[r²SCAN] tetragonal Sc2TeO6 in P42/mnm, #136: electrons per atom (filled shells, Sc 3d) = 1.1, band centre from the valence band top (filled shells, Sc 3d) = -3.02 eV, electrons per atom (filled shells, Te 5s) = 0.7, band centre from the valence band top (filled shells, Te 5s) = -9.49 eV, electrons per atom (filled shells, Te 5p) = 1.2, band centre from the valence band top (filled shells, Te 5p) = -5.60 eV
[r²SCAN+rVV10] triclinic C44H28LiN4 in P-1, #2: electrons per atom (filled shells, C 2p) = 2.8, band centre from the valence band top (filled shells, C 2p) = -5.02 eV, electrons per atom (filled shells, N 2p) = 3.6, band centre from the valence band top (filled shells, N 2p) = -3.56 eV, electrons per atom (filled shells, H 1s) = 0.7, band centre from the valence band top (filled shells, H 1s) = -6.33 eV